Computed values

- NaZn₄Sb₃ (P6₃/mmc), 121Sb Mössbauer spectroscopy: r2SCAN ⟨δ⟩ relative to InSb 0.64 mm/s